diffusion Monte Carlo on cohesion (with LDA's fixed nodes, against r2SCAN+rVV10) predicts that BaCaNI (space group #166) has a correction by diffusion Monte Carlo to the cohesive energy of -0.21 eV per atom.
diffusion Monte Carlo on cohesion (with LDA's fixed nodes, against r2SCAN+rVV10) gives Na$_3$YBr$_6$ (sodium yttrium bromide) (space group #14) a correction by diffusion Monte Carlo to the cohesive energy of 0.00 eV per atom.
diffusion Monte Carlo on cohesion (with LDA's fixed nodes, against r2SCAN+rVV10) gives SrMg$_2$P$_2$ (space group #164) a correction by diffusion Monte Carlo to the cohesive energy of -0.25 eV per atom.